## monoclinic Cu₂CdGeSeS₃ in Cm, #8, fluorine-for-sulfur substitution, site 2a at 0.89 0 0.75
DD-RSH-CAM results
trap level E<sub>t</sub> − E<sub>v</sub> (+/−): 1.38 eV
trap depth E<sub>c</sub> − E<sub>t</sub> (+/−): 0.49 eV

## KNpO3 in Pnma
r2SCAN+U results
valence band edge splitting ΔE<sub>v</sub> between spin channels: 1.03 eV
opposite-spin CBM relative to the overall CBM: 0.63 eV

## Hf2Co3Cu4 in Fmmm
r2SCAN results
net spin moment: 0.4 μB per atom

## Tl<sub>2</sub>PdBr<sub>3</sub>Cl in Amm2
r2SCAN+rVV10 results
electron effective mass m*: 0.74 m_e

## SrCa3Ir in C2/m
r2SCAN results
electronic density of states N(E<sub>F</sub>) with SO coupling: 0.55 per eV per atom

## magnesium molybdenum oxide Mg<sub>2</sub>Mo<sub>3</sub>O<sub>8</sub> in P6<sub>3</sub>mc
r2SCAN+U results
slope of E<sub>g</sub> versus pressure: 2.5 meV/GPa
calculated derivative of the band gap with respect to ln V: -0.43 eV
calculated direct band gap deformation potential ∂E<sub>g</sub>,dir/∂ln V: -0.44 eV
bulk modulus under hydrostatic loading: 175 GPa

## Si<sub>2</sub>GeSn in P3m1, pressurized to 1 GPa
r2SCAN results
mean atomic volume: 24 Å³ per atom

## YZr2N3 in I4/mmm
r2SCAN results
ρ(300 K) for 8 nm × 8 nm wire (r2SCAN, SOC-corrected where applicable): 32.3 uOhm cm
electron Drude lifetime τ<sub>D</sub> at room temperature from r2SCAN, with spin–orbit correction if any: 5.5 fs
Ziman resistivity ρ<sub>e</sub>-ph at T = 77 K: 2.18 uOhm cm
r²SCAN intraband plasma frequency with spin-orbit coupling correction, if any: 6.29 eV
(1/ρ)(dρ/dT) of the phonon-limited resistivity at room temperature in r2SCAN with any SOC correction: 0.421 % per K
r2SCAN electrical resistivity anisotropy ratio (max/min, including any SOC correction): 1.26

## Sr3La3CoPd5As6 in P31m, double counting: fixed, bands: r2scan, kelvin: 600
r2SCAN+DMFT at 600 K with a fixed double counting results
magnetic-ion PDOS normalized to the total DOS at the poorer DMFT gap edge (0 when the gap is absent or determined by a wide band): 0.00 %

## Pb<sub>3</sub>SeTe<sub>2</sub> in P-3m1
vdW-DF-C09 results
mean atomic volume: 32 Å³ per atom

## V<sub>2</sub>RhPd<sub>8</sub> intermetallic in C2/m
r2SCAN results
mean V Bader volume: 10.0 Å^3
mean Rh Bader volume: 15.2 Å^3
mean Pd Bader volume: 15.6 Å^3

## dysprosium silver telluride DyAgTe<sub>2</sub> in P-42<sub>1</sub>m
HSEsol results
remark: 4f moments left out
net spin moment: 0.0 μB per atom

## strontium scandium oxide Sr<sub>3</sub>Sc<sub>2</sub>O<sub>6</sub> in I4/mmm, (101)-oriented surface, ScO-terminated, with O beneath
r2SCAN results
specific surface energy: 0.8 J/m^2

## ScHfNiIr intermetallic in F-43m
r2SCAN results
imaginary part of the interband dielectric function at 0.5 eV: 81
imaginary part of the interband dielectric function at 0.75 eV: 59
imaginary part of the interband dielectric function at 1 eV: 37
imaginary part of the interband dielectric function at 1.25 eV: 21
imaginary part of the interband dielectric function at 1.5 eV: 13
imaginary part of the interband dielectric function at 2 eV: 10

## FeAuBrCl<sub>3</sub> in P1
r2SCAN+U+rVV10 results
energy above the ground-state hull: 120 meV per atom
density ρ: 4.59 g cm⁻³
spin-orbit-corrected formation energy per atom: -0.610 eV per atom

## Mo(Te<sub>0.9665</sub>O<sub>0.0335</sub>)<sub>2</sub> in P6<sub>3</sub>/mmc, configurationally random alloy
r2SCAN+rVV10 results
mean separation between nearest-neighbor molybdenum and tellurium atoms: 2.72 angstrom
mean separation between nearest-neighbor molybdenum and oxygen atoms: 2.06 angstrom

## Ta<sub>2</sub>Sn<sub>2</sub>S<sub>7</sub>Se in P3m1, pressurized to 0.5 GPa
HSE06+D3(BJ) results
DOS within ~0.4 eV of E<sub>F</sub>: 0.233 states/eV per atom

## a-Ge–Se–S (14 at.% Ge, 19 at.% Se and 67 at.% S)
r2SCAN+rVV10 results
remark: a learned potential made the glass
vibrational specific heat (harmonic, T = 100 K): 0.293 J/g·K
vibrational specific heat (harmonic, T = 150 K): 0.373 J/g·K
vibrational specific heat (harmonic, T = 200 K): 0.424 J/g·K
vibrational specific heat (harmonic, T = 250 K): 0.456 J/g·K
vibrational specific heat (harmonic, T = 300 K): 0.476 J/g·K
vibrational specific heat (harmonic, T = 400 K): 0.500 J/g·K

## Ti3MoZn in Cmcm
r2SCAN results
σ<sub>abs</sub>/V for a small spherical nanoparticle in water at λ = 400–700 nm: 11 μm²/μm³
σ<sub>abs</sub>/V for a small spherical nanoparticle in water at λ = 700–1350 nm: 3.4 μm²/μm³

## α-alumina in R-3c, complex of a Mg atom occupying an Al lattice site and a Ca atom occupying an Al lattice site (MgAl–CaAl)
r2SCAN results
remark: the host may rearrange around Ca_Al–Mg_Al(+1)
binding energy (positive = bound) for (Ca<sub>Al</sub>-Mg<sub>Al</sub>)<sup>+</sup> formed from Ca<sub>Al</sub><sup>+</sup> + Mg<sub>Al</sub><sup>0</sup>: 0.42 eV

## Nd₃MnAlS₇ in P6₃
r2SCAN results
rms atomic displacement of neodymium per Cartesian direction at 0 K: 0.037 angstrom
rms atomic displacement of manganese per Cartesian direction at 0 K: 0.049 angstrom
rms atomic displacement of aluminum per Cartesian direction at 0 K: 0.051 angstrom
rms atomic displacement of sulfur per Cartesian direction at 0 K: 0.052 angstrom

## TaAu2Al in P63/mmc
EAM (force field) results
remark: doubtful: it relaxed to a cell whose proportions differ from the given one's by over 8%
lowest Γ-point phonon frequency excluding acoustic modes (imaginary reported as negative): 30.15 cm^-1

## C<sub>14</sub>H<sub>10</sub>HgN<sub>6</sub>S<sub>2</sub> in C2/c
r2SCAN+rVV10 results
electron effective mass along b: 0.76 m_e
effective mass m<sub>n</sub>* for electrons 5° away from the c axis: 4.5 m_e
effective electron mass at 5° to the a* axis: 17 m_e

## TiAl(101) coating on LaAlO<sub>3</sub>(11−20) (rhombohedral perovskite type)
r2SCAN+rVV10 results
equilibrium interfacial distance d<sub>0</sub>: 1.40 angstrom

## tantalum molybdenum oxide Ta<sub>2</sub>MoO<sub>6</sub> in C2/m, (100)-oriented surface, Mo-terminated, with O beneath, from the bulk band edges
HSE06 results
CBM depth below vacuum: 3.5 eV

## orthorhombic Ag₂ScAlSe₄ in Pmn2₁, at 300 K
r2SCAN+rVV10 results
50% quantile of the κ<sub>L</sub>-weighted phonon frequency distribution for a 100 nm grain size: 39 cm^-1
90% quantile of the κ<sub>L</sub>-weighted phonon frequency distribution for a 100 nm grain size: 199 cm^-1

## TbPt2Si2 in I4/mmm
r2SCAN results
electronic density of states N(E<sub>F</sub>) with SO coupling: 0.51 per eV per atom

## Co<sub>2</sub>NiCu intermetallic in P4mm
r2SCAN results
resistivity–mean free path product along the worst axis: 9.62 ×10⁻¹⁶ Ω m²
degree of spin polarization of the current: 56 %

## holmium nickel arsenide Ho<sub>2</sub>NiAs<sub>2</sub> in P6<sub>3</sub>/mmc
r2SCAN results
Re(ε) at 633 nm: 7.9
imaginary part of the relative permittivity at 633 nm: 9.2

## Sr3NiTc2O9 in P-3m1
r2SCAN+U results
E<sub>f</sub>: -2.4 eV per atom

## CdSc3(BO3)4 in R32
r2SCAN results
net spin moment: 0.1 μB per atom

## SmVO4 in I41/amd, electrons
HSE06 results
thermoelectric power at 600 K and a carrier density of 1e+18 cm⁻³: -593 μV K⁻¹
thermoelectric power at 600 K and a carrier density of 1e+19 cm⁻³: -396 μV K⁻¹
thermoelectric power at 600 K and a carrier density of 1e+20 cm⁻³: -206 μV K⁻¹
thermoelectric power at 600 K and a carrier density of 1e+21 cm⁻³: -66 μV K⁻¹